trigonal Sc2Co3Ga [P-3m1], (10-12) surface plane by RPBE => adsorption energy of N by RPBE -1.56 eV